Computed values

r2SCAN gives a dilute Cu solute in tetragonal Mo5Si3 (I4/mcm) a solution energy of Cu relative to its pure element of 0.33 eV, a solution enthalpy ΔH_sol of Cu at the solid solubility limit of 0.33 eV, a Cu-induced volume change per dopant atom of 0.3 Å3 and an enthalpy of solution at saturation relative to that from the pure element of 0.00 eV.
r2SCAN gives an isolated Cu solute atom in orthorhombic UBN (Cmcm) a solution energy of Cu relative to its pure element of 2.04 eV, a solution enthalpy ΔH_sol of Cu at the solid solubility limit of 2.04 eV, a Cu-induced volume change per dopant atom of 9.1 Å3 and an enthalpy of solution at saturation relative to that from the pure element of 0.00 eV.